Calculated properties

orthorhombic CrSc₂TeO₈ (Cmmm) (temp. 300 K) was studied in DFT-r2SCAN, where its lattice thermal conductivity along the a axis equals 19 W/(m·K), its lattice thermal conductivity along the b axis equals 13 W/(m·K) and its lattice part of the thermal conductivity along c equals 22 W/(m·K). Within r2SCAN+rVV10 shifted to the HSE06 gap, Hg3Te2I2 (C2/c) is found to have a theoretical E_onset − E_g of 0.04 eV, an E_onset (direct absorption, α = 10/μm) of 2.68 eV, an absorption coefficient at 589 nm from direct transitions of 0.00 per μm and an ideal solar cell efficiency for a 0.5 μm thick absorber with direct absorption only of 16.5 %. Within DFT-r2SCAN, monoclinic NiMnP₄ (P2/m) is found to have an elastic constant C44 of 98.0 GPa, an elastic constant C55 of 178 GPa, an elastic constant C66 of 176 GPa, an elastic constant C15 of 1.3 GPa, an elastic constant C25 of -13.1 GPa and an elastic constant C35 of -1.1 GPa. Within r2SCAN + SOC, V3Fe5 (Im-3m) is found to have an orbital magnetic moment of vanadium with spins along the a axis of -0.023 μ_B. orthorhombic SnPd₅Sc₂ (Pbam) was studied in DFT-r2SCAN, where its worst-axis resistivity scaling figure of merit ρ_0 × λ equals 23.2 ×10⁻¹⁶ Ω m². Within SCAN+rVV10, In2SnI6 (R3) is found to have a conduction-band effective mass of 0.46 mₑ. Within HSE06 + SOC, Si0.875Ge0.125/Si0.9375Sn0.0625 on Si(001) is found to have a conduction band offset ΔE_c (positive if lower in the first layer) of -0.053 eV, a valence band offset ΔE_v (positive if lower in the second layer) of -0.124 eV, a theoretical E_g(first layer) of 1.022 eV and a theoretical E_g(second layer) of 0.846 eV. Within r2SCAN+U, tetragonal MnZnMg₂O₄ (I4̄2m) is found to have an absolute value of the nuclear quadrupole coupling constant of zinc of 3.56 MHz, a position of the highest-frequency peak in the zinc NQR spectrum of 1.07 MHz, a main component V_zz of the EFG tensor at Mn of 0.009 ×10²¹ V/m², a Mn-site field-gradient asymmetry parameter of 0.34, an absolute value of the nuclear quadrupole coupling constant of manganese of 0.075 MHz and a position of the highest-frequency peak in the manganese NQR spectrum of 0.022 MHz.